At the r²SCAN level, Ra11Sb4Se5 (C2/m) shows a total magnetic moment per atom of 0.00 Bohr magnetons per atom.
According to r²SCAN, K2Hg3Sb (potassium mercury antimonide) (P-6m2) has a total magnetic moment per atom of 0.00 Bohr magnetons per atom.
According to BEEF-vdW, ScAuGe (P-6m2) has a total magnetic moment per atom of 0.00 Bohr magnetons per atom.
According to r²SCAN, NaCrOS (I41md) has a total magnetic moment per atom of 0.75 Bohr magnetons per atom.